TiFe4Zn (F-43m) was studied in DFT (r2SCAN) (remark: doubtful), where its total moment μ_tot equals 6.58 μB per formula unit.
MnCaSi (P4/nmm) was studied in DFT (r2SCAN), where its total moment μ_tot equals 0.00 μB per formula unit.
Within DFT (r2SCAN), InPt₂La₂ (P4/mbm) is found to have a total moment μ_tot of 0.00 μB per formula unit.
Within DFT (PBEsol), CaCu5-type lanthanum pentanickel (P6/mmm) is found to have a total moment μ_tot of 1.29 μB per formula unit.
Within revPBE, 3R-cuprous chromite (remark: in its own antiferromagnetic order) is found to have a total moment μ_tot of 0.00 μB per formula unit.
Within DFT (PBE), CdPd₂Ca₂ (Immm) is found to have a total moment μ_tot of 0.00 μB per formula unit.
ZrTeCl₂ (Pnma) was studied in DFT (r2SCAN), where its total moment μ_tot equals 0.00 μB per formula unit.
Within DFT (PBE), calcium ferrite (C222₁) is found to have a total moment μ_tot of 0.00 μB per formula unit.
Within DFT (r2SCAN), RbKI₂O₆ (P2₁/c) is found to have a total moment μ_tot of 0.00 μB per formula unit.
Within DFT (r2SCAN), CuMnSi (Cm) (remark: another spin order may be lower) is found to have a total moment μ_tot of 1.46 μB per formula unit.
VNbCs₂S₅ (Cm) was studied in DFT (r2SCAN) (remark: the magnetic order is undecided), where its total moment μ_tot equals 2.00 μB per formula unit.
Within DFT (r2SCAN), GaPt (P6₃/mmc) is found to have a total moment μ_tot of 0.00 μB per formula unit.
CrTiP (P6̄2m) was studied in DFT (PBE), where its total moment μ_tot equals 0.00 μB per formula unit.
Within r2SCAN+rVV10, potassium orthovanadate (I4̄2m) is found to have a total moment μ_tot of 0.00 μB per formula unit.
Fe₃CoTa₄ (P4/mmm) was studied in DFT (PBEsol) (remark: another spin order may be lower), where its total moment μ_tot equals 4.16 μB per formula unit.
RhKF₆ (R3̄m) was studied in DFT (PBEsol) (remark: other calculations of this phase find no net moment), where its total moment μ_tot equals 2.0 μB per formula unit.